HSEsol+SOC predicts that a (100)-oriented surface of Ag$_5$F$_3$Br$_2$ (space group C2/m) (10.3-Å-thick slab) has a conduction band minimum below the vacuum level of 5.21 eV.

r2SCAN meta-GGA gives the (100) surface of K2NiF4-type Rb2MgF4 (space group I4/mmm) (ending in Rb2MgF4 over Rb2MgF4, from the bulk band edges) a conduction band minimum below the vacuum level of -0.26 eV.